DFT results

DFT (r2SCAN) predicts that CuLa2P3Pt4 in #115 has a Cu quadrupolar coupling constant CQ (absolute value) of 13.9 MHz and a highest Cu NQR frequency of 6.96 MHz.
r2SCAN+U+rVV10 predicts that Br6CuNa2Pd in #14 has a Cu quadrupolar coupling constant CQ (absolute value) of 10.2 MHz and a highest Cu NQR frequency of 5.20 MHz.
DFT (r2SCAN) predicts that K2NiF4-type F4Rb2Zn has a Zn quadrupolar coupling constant CQ (absolute value) of 9.19 MHz and a highest Zn NQR frequency of 2.76 MHz.
DFT (r2SCAN) gives AlO6TaTi in #163 a Ti quadrupolar coupling constant CQ (absolute value) of 10.8 MHz, a highest Ti NQR frequency of 2.32 MHz, a principal component of the electric field gradient at the tantalum site of -5.39 ×10²¹ V/m², an asymmetry parameter of the electric field gradient at Ta of 0.00, a Ta quadrupolar coupling constant CQ (absolute value) of 413 MHz and a highest Ta NQR frequency of 88.6 MHz.
DFT (r2SCAN) predicts that Ag6Al2Sr in #123 has an Al quadrupolar coupling constant CQ (absolute value) of 0.978 MHz and a highest Al NQR frequency of 0.293 MHz.
DFT (r2SCAN) gives Mg4PdZn in #97 a Pd quadrupolar coupling constant CQ (absolute value) of 93.8 MHz, a highest Pd NQR frequency of 28.1 MHz, a principal component of the electric field gradient at the zinc site of -6.52 ×10²¹ V/m², an asymmetry parameter of the electric field gradient at Zn of 0.00, a Zn quadrupolar coupling constant CQ (absolute value) of 19.2 MHz and a highest Zn NQR frequency of 5.77 MHz.
DFT (r2SCAN) gives Cu3Zn2Zr in #194 a Zn quadrupolar coupling constant CQ (absolute value) of 8.57 MHz and a highest Zn NQR frequency of 2.57 MHz.
DFT (r2SCAN) predicts that MgOScZr2 in #123 has a Mg quadrupolar coupling constant CQ (absolute value) of 1.26 MHz, a highest Mg NQR frequency of 0.377 MHz, a principal component of the electric field gradient at the zirconium site of 4.30 ×10²¹ V/m², an asymmetry parameter of the electric field gradient at Zr of 0.20, a Zr quadrupolar coupling constant CQ (absolute value) of 18.3 MHz and a highest Zr NQR frequency of 5.44 MHz.
DFT (r2SCAN) predicts that CaRuY3 in #11 has a Ru quadrupolar coupling constant CQ (absolute value) of 63.6 MHz and a highest Ru NQR frequency of 18.8 MHz.
DFT (r2SCAN) gives BCrZr in #129 a Cr quadrupolar coupling constant CQ (absolute value) of 7.81 MHz, a highest Cr NQR frequency of 3.90 MHz, a principal component of the electric field gradient at the boron site of -0.07 ×10²¹ V/m², an asymmetry parameter of the electric field gradient at B of 0.00, a B quadrupolar coupling constant CQ (absolute value) of 0.066 MHz and a highest B NQR frequency of 0.033 MHz.
DFT (r2SCAN) predicts that As2BaMnRh in #119 has a Mn quadrupolar coupling constant CQ (absolute value) of 14.5 MHz, a highest Mn NQR frequency of 4.31 MHz, a principal component of the electric field gradient at the rhodium site of 3.40 ×10²¹ V/m², an asymmetry parameter of the electric field gradient at Rh of 0.38, a principal component of the electric field gradient at the arsenic site of -9.88 ×10²¹ V/m² and an asymmetry parameter of the electric field gradient at As of 0.56.
r2SCAN+rVV10 gives AsSSn4Te2 in #10 a S quadrupolar coupling constant CQ (absolute value) of 2.58 MHz and a highest S NQR frequency of 1.31 MHz.
r2SCAN+rVV10 predicts that Cs2CuRuCl6 in P-3m1 has a Cu quadrupolar coupling constant CQ (absolute value) of 39.2 MHz, a highest Cu NQR frequency of 19.6 MHz, a principal component of the electric field gradient at the ruthenium site of 15.2 ×10²¹ V/m², an asymmetry parameter of the electric field gradient at Ru of 0.00, a Ru quadrupolar coupling constant CQ (absolute value) of 169 MHz and a highest Ru NQR frequency of 50.6 MHz.
r2SCAN+rVV10 predicts that In3Pb2S8Sb in #160 has a Sb quadrupolar coupling constant CQ (absolute value) of 276 MHz and a highest Sb NQR frequency of 82.8 MHz.
DFT (r2SCAN) predicts that Sr2RuAgN in P4/mmm has a Ru quadrupolar coupling constant CQ (absolute value) of 236 MHz, a highest Ru NQR frequency of 70.9 MHz, a principal component of the electric field gradient at the nitrogen site of -5.84 ×10²¹ V/m², an asymmetry parameter of the electric field gradient at N of 0.00, a N quadrupolar coupling constant CQ (absolute value) of 2.89 MHz and a highest N NQR frequency of 2.17 MHz.
DFT (r2SCAN) predicts that BaIn2O7Pr2 in #136 has an In quadrupolar coupling constant CQ (absolute value) of 83.1 MHz and a highest In NQR frequency of 13.6 MHz.
r2SCAN+rVV10 predicts that L-FOSb in #62 has an O quadrupolar coupling constant CQ (absolute value) of 4.42 MHz, a highest O NQR frequency of 1.30 MHz, a principal component of the electric field gradient at the fluorine site of 11.7 ×10²¹ V/m² and an asymmetry parameter of the electric field gradient at F of 0.15.
DFT (r2SCAN) gives Ga2LaRu2Y in #164 a Ga quadrupolar coupling constant CQ (absolute value) of 57.4 MHz and a highest Ga NQR frequency of 28.7 MHz.
r2SCAN+U gives β-CoO4S a S quadrupolar coupling constant CQ (absolute value) of 1.66 MHz and a highest S NQR frequency of 0.913 MHz.
DFT (r2SCAN) gives AlHfRuSc in #99 a Hf quadrupolar coupling constant CQ (absolute value) of 434 MHz, a highest Hf NQR frequency of 93.1 MHz, a principal component of the electric field gradient at the ruthenium site of 0.76 ×10²¹ V/m², an asymmetry parameter of the electric field gradient at Ru of 0.00, a Ru quadrupolar coupling constant CQ (absolute value) of 8.45 MHz and a highest Ru NQR frequency of 2.54 MHz.
DFT (r2SCAN) gives Ni14GaAs in P4/mmm an As quadrupolar coupling constant CQ (absolute value) of 7.13 MHz and a highest As NQR frequency of 3.57 MHz.
DFT (r2SCAN) gives InNi2Ti in #123 a Ti quadrupolar coupling constant CQ (absolute value) of 16.4 MHz, a highest Ti NQR frequency of 3.51 MHz, a principal component of the electric field gradient at the indium site of -14.1 ×10²¹ V/m², an asymmetry parameter of the electric field gradient at In of 0.00, an In quadrupolar coupling constant CQ (absolute value) of 262 MHz and a highest In NQR frequency of 43.7 MHz.
DFT (r2SCAN) gives Sr2Pd4AlGe3 in P-4m2 an Al quadrupolar coupling constant CQ (absolute value) of 4.18 MHz and a highest Al NQR frequency of 1.25 MHz.
DFT (r2SCAN) gives Ni2Zn3Zr2 in #12 a Ni quadrupolar coupling constant CQ (absolute value) of 15.3 MHz and a highest Ni NQR frequency of 8.02 MHz.
DFT (r2SCAN) gives La3CrWO6S3 in P63/m an O quadrupolar coupling constant CQ (absolute value) of 2.30 MHz, a highest O NQR frequency of 0.622 MHz, a principal component of the electric field gradient at the sulfur site of -5.25 ×10²¹ V/m², an asymmetry parameter of the electric field gradient at S of 0.50, a S quadrupolar coupling constant CQ (absolute value) of 8.80 MHz and a highest S NQR frequency of 4.58 MHz.
DFT (r2SCAN) predicts that AsNaO8V2 in #12 has a V quadrupolar coupling constant CQ (absolute value) of 2.93 MHz, a highest V NQR frequency of 0.587 MHz, a principal component of the electric field gradient at the arsenic site of -1.74 ×10²¹ V/m², an asymmetry parameter of the electric field gradient at As of 0.86, an As quadrupolar coupling constant CQ (absolute value) of 13.0 MHz and a highest As NQR frequency of 7.29 MHz.
r2SCAN+rVV10 gives C8H18Cu2I2N2 in P21/c a Cu quadrupolar coupling constant CQ (absolute value) of 55.1 MHz, a highest Cu NQR frequency of 29.6 MHz, a principal component of the electric field gradient at the iodine site of 34.9 ×10²¹ V/m², an asymmetry parameter of the electric field gradient at I of 0.24, an I quadrupolar coupling constant CQ (absolute value) of 581 MHz and a highest I NQR frequency of 172 MHz.
r2SCAN+U predicts that Mg30MnO32Sr in #123 has a Mn quadrupolar coupling constant CQ (absolute value) of 10.8 MHz and a highest Mn NQR frequency of 3.24 MHz.
DFT (r2SCAN) predicts that Bi2MgO9Ra3 in #164 has a Mg quadrupolar coupling constant CQ (absolute value) of 0.270 MHz and a highest Mg NQR frequency of 0.081 MHz.
r2SCAN+rVV10 predicts that Ba4CuPd2Zn in #187 has a Zn quadrupolar coupling constant CQ (absolute value) of 20.7 MHz and a highest Zn NQR frequency of 6.21 MHz.
DFT (r2SCAN) gives CsIMoO6 in #33 a Mo quadrupolar coupling constant CQ (absolute value) of 5.04 MHz, a highest Mo NQR frequency of 1.48 MHz, a principal component of the electric field gradient at the iodine site of -53.9 ×10²¹ V/m², an asymmetry parameter of the electric field gradient at I of 0.00, an I quadrupolar coupling constant CQ (absolute value) of 896 MHz and a highest I NQR frequency of 269 MHz.
DFT (r2SCAN) predicts that In2LaS4 in #63 has an In quadrupolar coupling constant CQ (absolute value) of 161 MHz and a highest In NQR frequency of 26.8 MHz.